tetragonal Ti₃TaCu₂ (P4/mmm, #123) by vdW-DF3-opt2 → unit cell volume (Z = 1) 90.66 Å³, volume per atom 15.11 Å³
monoclinic Mg₃CdZn₄Te₈ (Pm, #6) by PBE → unit cell volume 515.4 Å³, number of formula units Z 1
monoclinic Cs₂SrGeO₄ (P2₁/m, #11) by r2SCAN → unit cell volume (Z = 2) 334.6 Å³
monoclinic Mo₂S₃Se (Pm, #6) by GFN1-xTB (tight binding) (remark: doubtful: it relaxed to a cell whose proportions differ from the given one's by over 8%) → unit cell volume 109.3 Å³, number of atoms in the cell 6
tetragonal CrRh₆Al (P4/mmm, #123) by r2SCAN → unit cell volume 108.5 Å³, number of formula units Z 1
monoclinic CuCaAlSe₃ (Cm, #8) by SG4 → unit cell volume (Z = 2) 299.0 Å³
TlF3 (Fm-3m) by HSE06 → unit cell volume 168.3 Å³, number of atoms in the cell 16, volume per atom 10.52 Å³
ScGaN2 (R-3m) by PBEsol → unit cell volume (hexagonal axes) 123.6 Å³, number of formula units Z 3, volume per atom 10.30 Å³
tetragonal Zr₂NbSi₂ (P4/mbm, #127) by mBEEF → unit cell volume (10 atoms) 174.9 Å³
tetragonal VF₂ (P4₂/mnm, #136) by r2SCAN+U+rVV10 → unit cell volume 74.22 Å³, number of formula units Z 2
orthorhombic ZrReBe (Pnma, #62) by r2SCAN → unit cell volume (Z = 4) 179.4 Å³
L12 Ni₃Si by r2SCAN → unit cell volume (4 atoms) 41.72 Å³
monoclinic CH₇N₇O₄ (Pc, #7) by r2SCAN+D4 → unit cell volume 341.1 Å³, number of formula units Z 2, volume per atom 8.978 Å³
tetragonal BaMgTe₂ (I4/mcm, #140) by PBE → unit cell volume 539.2 Å³, number of atoms in the cell 16, volume per atom 33.70 Å³
tetragonal Y₂PtNi (P4/mmm, #123) by PBEsol → unit cell volume (4 atoms) 78.41 Å³, volume per atom 19.60 Å³
monoclinic Al₆PAs₂Sb₃ (Cm, #8) by PBEsol → unit cell volume (24 atoms) 611.4 Å³
monoclinic LiAuSe₂ (C2/c, #15) by r2SCAN+rVV10 → unit cell volume (16 atoms) 328.8 Å³
hexagonal CaFe₂Ni₃ (P6/mmm, #191) by PBEsol → unit cell volume (Z = 1) 82.13 Å³
ZnHgSTe (R3m) by Stillinger-Weber (force field) → unit cell volume (hexagonal axes) 319.4 Å³, number of formula units Z 3
rhombohedral ScIrSbTe₅ (R3m, #160) by r2SCAN+rVV10 → unit cell volume (hexagonal axes, 24 atoms) 676.8 Å³
Ag2ZnHfTe4 (I-42m) by r2SCAN → unit cell volume 512.8 Å³, number of atoms in the cell 16, volume per atom 32.05 Å³
monoclinic Ni₂FeSe₄ (C2/m, #12) by r2SCAN → unit cell volume (14 atoms) 250.0 Å³
Hf2NbTl (Cmcm) by r2SCAN+SOC → unit cell volume 330.8 Å³, number of formula units Z 4
ferroelectric LiNbO3 (R3c) by PBEsol → unit cell volume (hexagonal axes) 315.6 Å³, number of formula units Z 6